Calculated properties

yttrium sesquichloride (Y₂Cl₃) in C2/m
functional: r2SCAN+rVV10
constant-volume heat capacity (Cv, 50 K): 32.5 J/(mol K)
constant-volume heat capacity (Cv, 100 K): 78.5 J/(mol K)
constant-volume heat capacity (Cv, 200 K): 109.5 J/(mol K)
constant-volume heat capacity (Cv, 298 K): 117.5 J/(mol K)
constant-volume heat capacity (Cv, 600 K): 123.0 J/(mol K)
constant-volume heat capacity (Cv, 1000 K): 124.0 J/(mol K)